First-principles data

PET-MAD-S 1.6 (machine-learned potential) run on monoclinic Y₂ScPt₆Pd₃ (C2/m, no. 12), +1.5% equibiaxial strain in (010), other strain components zero finished: frequency of the lowest Γ-point optical mode (negative values denote imaginary frequencies) = 59.80 1/cm
DFT-PBEsol run on BaVNiP2 (I-4m2), +0.8% biaxial strain in the (110) plane finished: frequency of the lowest Γ-point optical mode (negative values denote imaginary frequencies) = 84.81 1/cm
PET-MAD-S 1.6 (machine-learned potential) run on SrLa2Hg3 (P4/mmm) finished: frequency of the lowest Γ-point optical mode (negative values denote imaginary frequencies) = 38.75 1/cm
DFT-PBEsol run on tetragonal Ba₄BiTe₂Br (I4/mmm, no. 139), constrained to the Sr₄BiTe₂Br lattice finished: frequency of the lowest Γ-point optical mode (negative values denote imaginary frequencies) = 33.88 1/cm
GFN1-xTB (tight binding) run on tetragonal BeSe (P4₂/mnm, no. 136), ε = +2% along [001], all other strain components zero finished: frequency of the lowest Γ-point optical mode (negative values denote imaginary frequencies) = 58.02 1/cm
PET-MAD-S 1.6 (machine-learned potential) run on Pd7In (I4/mmm), +2% uniaxial strain along [100] finished: frequency of the lowest Γ-point optical mode (negative values denote imaginary frequencies) = 90.93 1/cm
PET-MAD-S 1.6 (machine-learned potential) run on monoclinic LiSe₂ (P2₁/c, no. 14) finished: frequency of the lowest Γ-point optical mode (negative values denote imaginary frequencies) = -94.73 1/cm
hybrid DFT (HSE06) run on B2Al4P5As (P3m1) finished: frequency of the lowest Γ-point optical mode (negative values denote imaginary frequencies) = 62.09 1/cm
r²SCAN+D4 run on hexagonal Be₃As₂ (P6₃/mmc, no. 194) finished: frequency of the lowest Γ-point optical mode (negative values denote imaginary frequencies) = -251.8 1/cm, ⟨ε∞⟩ = 9.870, directionally averaged long-wavelength refractive index = 3.142, refractive index difference ne − no = 0.257
PET-MAD-S 1.6 (machine-learned potential) run on ScCuS2 (P3m1) finished: frequency of the lowest Γ-point optical mode (negative values denote imaginary frequencies) = 101.0 1/cm
hybrid DFT (HSE06) run on tetragonal FrCs₂TaO₄ (I4̄2m, no. 121) finished: frequency of the lowest Γ-point optical mode (negative values denote imaginary frequencies) = -43.59 1/cm
DFT-PBEsol run on rhombohedral TiMo₄ (R3̄m, no. 166), constrained to the CrMo₄ lattice finished: frequency of the lowest Γ-point optical mode (negative values denote imaginary frequencies) = 217.3 1/cm
DFT (r2SCAN) run on hexagonal Zr₂Se (P6₃/mmc, no. 194), (112̄0) biaxial strain, ε = +1.5% finished: frequency of the lowest Γ-point optical mode (negative values denote imaginary frequencies) = 80.72 1/cm
HSE06+D3(BJ) run on rhombohedral LuH₂Cl (R3̄m, no. 166), constrained to the LuH₂Br lattice finished: frequency of the lowest Γ-point optical mode (negative values denote imaginary frequencies) = 50.40 1/cm
DFT-PBEsol run on hexagonal Ta₃IrGa₅ (P6̄2m, no. 189) finished: frequency of the lowest Γ-point optical mode (negative values denote imaginary frequencies) = 71.33 1/cm
DFT (r2SCAN) run on rhombohedral B₂PSb (R3m, no. 160), ε = +2% along [112̄0], all other strain components zero finished: frequency of the lowest Γ-point optical mode (negative values denote imaginary frequencies) = 86.68 1/cm
DFT-PBEsol run on rhombohedral Mg₂Cd₃SeTe₄ (R3m, no. 160) finished: frequency of the lowest Γ-point optical mode (negative values denote imaginary frequencies) = 21.02 1/cm
MACE-MPA-0 (machine-learned potential) run on tetragonal Cs₂BiOF₅ (I4mm, no. 107) (remark: doubtful: it relaxed to a cell whose proportions differ from the given one's by over 8%) finished: frequency of the lowest Γ-point optical mode (negative values denote imaginary frequencies) = 22.30 1/cm
DFT (r2SCAN) run on KLaSeTe (R3m) finished: frequency of the lowest Γ-point optical mode (negative values denote imaginary frequencies) = 87.94 1/cm, average κL at room temperature = 2.686 W/mK, lattice contribution to the thermal conductivity normal to the c axis at room temperature = 3.390 W/mK, lattice contribution to the c-axis thermal conductivity at room temperature = 1.278 W/mK, κl,avg (300 K, no isotope scattering) = 2.735 W/mK
SevenNet-l3i5 (machine-learned potential) run on Zr4PdHg (P4/mmm) finished: frequency of the lowest Γ-point optical mode (negative values denote imaginary frequencies) = 53.65 1/cm
DFT-PBEsol run on monoclinic AgBSe₂ (Cc, no. 9), at 4 gigapascals finished: frequency of the lowest Γ-point optical mode (negative values denote imaginary frequencies) = 48.15 1/cm
hybrid DFT (HSE06) run on orthorhombic HgSiSe (Pmn2₁, no. 31) (remark: doubtful: it relaxed to a cell whose proportions differ from the given one's by over 8%) finished: frequency of the lowest Γ-point optical mode (negative values denote imaginary frequencies) = 19.52 1/cm
MACE-MPA-0 (machine-learned potential) run on monoclinic Sc₅In₃ (C2/m, no. 12) (remark: doubtful) finished: frequency of the lowest Γ-point optical mode (negative values denote imaginary frequencies) = 13.73 1/cm
DFT-PBEsol run on tetragonal SrHg₂Ga₂ (I4/mmm, no. 139) finished: frequency of the lowest Γ-point optical mode (negative values denote imaginary frequencies) = 26.99 1/cm
r²SCAN+D3(BJ)-ATM run on scrutinyite-type SnO₂ finished: frequency of the lowest Γ-point optical mode (negative values denote imaginary frequencies) = 144.7 1/cm, ⟨ε∞⟩ = 4.187, directionally averaged long-wavelength refractive index = 2.046 [experiment: SnO2 (rutile, P42/mnm): electronic permittivity = 3.92 (low temperature); SnO2 (tetragonal, P42/mnm): refractive index = 1.997 (293 K)]
optB88-vdW run on rhombohedral Lu₂PbCl₂ (R3̄m, no. 166) finished: frequency of the lowest Γ-point optical mode (negative values denote imaginary frequencies) = 86.51 1/cm
SevenNet-l3i5 (machine-learned potential) run on trigonal NbCrSi₃C₅ (P3m1, no. 156) finished: frequency of the lowest Γ-point optical mode (negative values denote imaginary frequencies) = 66.88 1/cm
hybrid DFT (HSE06) run on cubic Zr₆MoSn (Pm3̄, no. 200) finished: frequency of the lowest Γ-point optical mode (negative values denote imaginary frequencies) = -47.55 1/cm
rVV10 run on orthorhombic SnCl₃Br (Pmn2₁, no. 31), at 1.5 gigapascals finished: frequency of the lowest Γ-point optical mode (negative values denote imaginary frequencies) = 35.82 1/cm
DFT-PBEsol run on CoNiAg (Imm2), on the lattice of CoNiCu finished: frequency of the lowest Γ-point optical mode (negative values denote imaginary frequencies) = 181.3 1/cm
DFT-PBEsol run on tetragonal AgZnBiO₄ (I4̄, no. 82) finished: frequency of the lowest Γ-point optical mode (negative values denote imaginary frequencies) = 41.53 1/cm
PET-OMAD-S+D3(BJ) (machine-learned potential) run on Ga3AlPAs3 (Amm2), +1.5% biaxial strain in the (001) plane finished: frequency of the lowest Γ-point optical mode (negative values denote imaginary frequencies) = 51.70 1/cm